r2SCAN+rVV10 run on rubidium thallium molybdenum sulfide RbTlMoS4 [Cmcm] finished: formation energy = -0.80 eV per atom
HSE06+SOC run on BeZnSi2P4 [I-4], holes finished: absolute Seebeck coefficient S(T = 300 K) at doping level N = 1e+18 cm⁻³ = 547 uV/K, absolute Seebeck coefficient S(T = 300 K) at doping level N = 1e+19 cm⁻³ = 352 uV/K, absolute Seebeck coefficient S(T = 300 K) at doping level N = 1e+20 cm⁻³ = 176 uV/K, absolute Seebeck coefficient S(T = 300 K) at doping level N = 1e+21 cm⁻³ = 53 uV/K
HSE06 run on potassium technetium oxide K4TcO4 [C2/m] finished: calculated bandgap = 1.78 eV
HSE06+SOC run on potassium gold selenide K3AuSe2 [R-3c], electrons in the conduction band finished: absolute Seebeck coefficient S(T = 600 K) at doping level N = 1e+18 cm⁻³ = -499 uV/K, absolute Seebeck coefficient S(T = 600 K) at doping level N = 1e+19 cm⁻³ = -303 uV/K, absolute Seebeck coefficient S(T = 600 K) at doping level N = 1e+20 cm⁻³ = -128 uV/K
r2SCANh run on Nb3Sb2Te5 [I-43m] finished: magnetic moment per atom = 0.00 μB/atom
HSE06 run on Rb2ZnGe [Cmcm] finished: calculated direct band gap = 0.84 eV, calculated Eg (with SOC) = 0.76 eV
r2SCAN+rVV10 run on PdVS2 [Ibam] finished: magnetic moment per atom = 0.00 μB/atom
r²SCAN run on MgP2 [P21/c] finished: Pugh's ratio B/G = 2.31, compressional wave velocity = 6.46 km s⁻¹, transverse wave speed cT = 3.39 km s⁻¹, Debye sound velocity vD = 3.79 km s⁻¹, Debye temp. = 396 K, amorphous limit of the lattice thermal conductivity = 0.91 W/(m K)
r²SCAN run on MnCoRuAl [F-43m] finished: largest sphere-integrated spin magnetisation = 3.26 μ_B
r²SCAN run on EuGe2O5 [C2/c] finished: formation energy = -2.23 eV per atom
r²SCAN run on Pd5Au6Zn intermetallic [Cmmm] finished: Pd 4d partial density of states at the Fermi level per eV per Pd atom = 0.43, Au 5d partial density of states at the Fermi level per eV per Au atom = 0.12, Zn 3d partial density of states at the Fermi level per eV per Zn atom = 0.003
r²SCAN run on ordered Cd0.5Zn0.5O [Pmn2_1], 300 K finished: 50% thermal conductivity accumulation frequency at 100 nm grain size = 68 cm-1, 90% thermal conductivity accumulation frequency at 100 nm grain size = 167 cm-1
OFR2 run on Cu3Au-type NbIr3, +2% [110] uniaxial strain finished: DOS near EF (about ±0.2 eV) = 0.391 states/eV per atom, ⟨vF⟩ = 6.138 10⁵ m/s, ΔE vs. the undeformed cell = 9.440 meV/atom, uniaxial normal stress (compression negative) = 10.23 GPa
r2SCAN+rVV10 run on Sr4Rh2CuZn intermetallic [P-6m2] finished: mean Bader effective charge QB of Sr = 0.95 e, mean Bader effective charge QB of Rh = -1.45 e, mean Bader effective charge QB of Cu = -0.56 e, mean Bader effective charge QB of Zn = -0.34 e
r²SCAN run on zirconium iridium phosphide Zr6IrP2 [P-62m] finished: Drude plasma energy ħΩ_p = 3.13 eV, vF,rms = 2.76 ×10⁵ m/s, ρλ = 14.8 ×10⁻¹⁶ Ω m², lowest plasma frequency ωp = 2.50 eV, maximum plasma energy ħω_p = 4.12 eV, ρλ along the most favorable axis = 9.31 ×10⁻¹⁶ Ω m²
r2SCAN+rVV10 run on lanthanum europium tin nitride LaEu2SnN [P4/mmm] finished: size of the spin moment per europium atom with spin-orbit interaction included = 6.58 μ_B, size of the spin moment per nitrogen atom with spin-orbit interaction included = 0.17 μ_B, total spin magnetic moment with spin-orbit coupling = 13.94 μB per formula unit
HSE06 run on Nd3NSe3 [Pnma] (remark: 4f levels left out) finished: calculated direct band gap = 1.73 eV, calculated Eg (with SOC) = 1.67 eV
r²SCAN run on bismuth gold oxide BiAuO3 [Pbcm] finished: effective electron mass in the c direction = 0.68 m₀, me*[010] = 0.77 m₀, electron m* (∥ a) = 2.7 m₀
Meep, on r2SCAN run on face-centered cubic Ir finished: wire-grid extinction ratio (ER) at λ = 248 nm = 26.3 dB, wire-grid transmission for the passed polarisation at 248 nm = 64 %
r²SCAN run on W72Ti28 metallic glass (remark: a learned potential made the glass; some cells are partly ordered; this method failed its lab check) finished: total thermal conductivity at 100 K = 2.12 W/(m K), total thermal conductivity at 150 K = 3.02 W/(m K), total thermal conductivity at 200 K = 3.88 W/(m K), total thermal conductivity at 250 K = 4.73 W/(m K), total thermal conductivity at 400 K = 7.29 W/(m K), total thermal conductivity at 500 K = 9.01 W/(m K)
r²SCAN run on thortveitite-type Ca2As2O7 [C2/m] finished: density of states effective mass for electrons = 0.53 m₀, conduction band effective density of states Nc at 300 K = 9.7e+18 per cm³, energy distance from the lowest conduction band to the next = 2.65 eV, effective mass of holes = 3.4 m₀, density-of-states mass md* for holes = 5.3 m₀, valence-band effective DOS at 300 K = 3.1e+20 per cm³
r2SCANh run on ordered Mg0.5Zn0.5In2GeN4 [Pm] (remark: without LO-TO splitting) finished: maximum zone-center phonon frequency (no LO-TO splitting) = 732 cm-1
r²SCAN run on Lu3Rh2In3 intermetallic [P-62m] finished: formation energy = -0.75 eV per atom
r²SCAN run on La2Pt2Zn intermetallic [P4/mbm] finished: interband imaginary permittivity ε″ at 0.5 eV = 76, interband imaginary permittivity ε″ at 0.75 eV = 42, interband imaginary permittivity ε″ at 1 eV = 27, interband imaginary permittivity ε″ at 1.25 eV = 19, interband imaginary permittivity ε″ at 1.5 eV = 25, interband imaginary permittivity ε″ at 2 eV = 13